Simulation summary

[DFT-r2SCAN] LaAu₃Si₂ in No. 12, (311)-oriented surface: surface energy γ = 0.97 J/m²
[DFT-r2SCAN] La2Cu2GeSi in P-6m2: λe-ph = 0.21, Σλ_ν/λ for the three lowest phonon branches (ν = 1–3) = 23 %, superconducting transition temperature = 0.00 K, Tc (anisotropic) = 0.00 K, electronic heat capacity coefficient renormalised by electron-phonon coupling = 4.1 mJ/(K² mol of formula units), N_↑(EF) + N_↓(EF) = 0.24 per eV per atom